At the GFN1-xTB (tight binding) level, InAlP2 (Pmc21) shows a cell volume of 189.9 Å³ and a number of formula units Z of 2.
According to r2SCAN+U, NaCa3MgFeSi4O14 (P1) has a cell volume of 307.7 Å³ and a number of formula units Z of 1.
At the r²SCAN level, ordered ZrGa0.5Al1.5 (R-3m, No. 166) shows a cell volume (hexagonal axes) of 312.3 Å³ and a number of atoms in the cell of 18.
According to r²SCAN, InAl4P5 (I-4) has a cell volume (20 atoms) of 429.1 Å³.
At the r²SCAN level, As1 In4 P2 Sb1 (Amm2, No. 38) shows a cell volume of 459.0 Å³, a number of formula units Z of 2 and a volume per atom of 28.69 Å³.
According to r2SCAN+D3(BJ), As1 Ge1 Se1 (Pnna, No. 52) has a cell volume of 613.1 Å³, a number of formula units Z of 8 and a volume per atom of 25.55 Å³.
At the r2SCAN+D3(BJ) level, Ag1 F12 Nb2 (P-1, No. 2) shows a cell volume (Z = 1) of 210.4 Å³.
At the PET-MAD-S 1.6 (machine-learned potential) level, Ag1 C2 N2 Na1 (R-3m, No. 166) shows a cell volume (hexagonal axes) of 307.3 Å³, a number of formula units Z of 3 and a volume per atom of 17.07 Å³.
At the GGA-PBEsol level, HgZn3S2Se2 (Amm2) shows a cell volume of 355.0 Å³ and a number of formula units Z of 2.
At the MACE-MPA-0 (machine-learned potential) level, Cu3 Ga1 Ni3 Ta1 (Pmmm, No. 47) shows a cell volume of 100.1 Å³, a number of formula units Z of 1 and a volume per atom of 12.51 Å³.
According to r²SCAN, Ra2CdMoO6 (Fm-3m) has a cell volume (40 atoms) of 602.0 Å³.
At the r²SCAN level, BaHgGe2O6 (P21) shows a cell volume of 345.4 Å³, a number of atoms in the cell of 20 and a volume per atom of 17.27 Å³.
According to r2SCAN+D3, Ba1 Fe12 O19 (P63/mmc, No. 194) (remark: D3 may have made this false) has a cell volume of 685.4 Å³ and a number of formula units Z of 2.
At the GGA-PBEsol level, BaZn2O3 (Immm) shows a cell volume (12 atoms) of 157.9 Å³ and a volume per atom of 13.16 Å³.
According to r²SCAN, B6 Ba1 (Pm-3m, No. 221) has a cell volume of 77.70 Å³ and a number of atoms in the cell of 7.
According to GGA-PBE, Ga1 Mg6 N1 Zn2 (P4/mmm, No. 123) has a cell volume (Z = 1) of 208.3 Å³.
At the r²SCAN level, Co1 P1 Se1 (Pca21, No. 29) shows a cell volume of 174.3 Å³ and a number of formula units Z of 4.
At the r²SCAN level, Cd1 Mg1 Te3 Zn1 (Cm, No. 8) shows a cell volume (12 atoms) of 389.2 Å³.
According to PET-OMat-S (machine-learned potential), Sc4Rh2NiGa (R-3m) has a cell volume (hexagonal axes, Z = 3) of 413.8 Å³.
At the r2SCAN+U level, Co1 Ge1 O3 (Fddd, No. 70) shows a cell volume of 833.6 Å³ and a number of formula units Z of 16.
According to DFT-LDA, CuPt-ordered Ga2PAs (R3m, No. 160) has a cell volume (hexagonal axes) of 249.1 Å³ and a number of formula units Z of 3.
According to r²SCAN, In1 Pd1 Rh1 Zn1 (F-43m, No. 216) has a cell volume of 244.7 Å³ and a number of atoms in the cell of 16.
At the GGA-PBEsol level, C1 Fe1 Ge2 Mn1 Sc2 (Cm, No. 8) shows a cell volume (14 atoms) of 197.5 Å³.
According to r²SCAN, Ca1 Rh1 Si3 (I4mm, No. 107) has a cell volume of 171.2 Å³ and a number of formula units Z of 2.